GGA-PBE predicts that V4HfN5 (Immm, orthorhombic) has a unit cell volume (Z = 2) of 191.2 Å³. GGA-PBEsol gives ordered Mg0.75Zn0.25O (R-3m, rhombohedral) a unit cell volume (hexagonal axes, 24 atoms) of 226.5 Å³. GGA-PBEsol gives half-Heusler NiTmSb a unit cell volume of 245.3 Å³ and a number of formula units Z of 4. r²SCAN gives Ni2PtFe (I-4m2, tetragonal) a unit cell volume of 97.95 Å³, a number of formula units Z of 2 and a volume per atom of 12.24 Å³.